First-principles data

compound  space group  system  functional  result
Sc3PbC  Pm-3m, cubic  -  DFT (PBEsol)  N(E) within ~0.2 eV of E_F 0.503 states/eV per atom; Hill-averaged shear modulus G_H 82.85 GPa; Young's modulus (Voigt–Reuss–Hill average) 196.8 GPa; C11 229.9 GPa; C12 42.72 GPa; C44 76.38 GPa
rocksalt tantalum carbide  Fm-3m, cubic  pressure: 4 GPa  r2SCAN meta-GGA  theoretical VBM–CBM gap 0.00 eV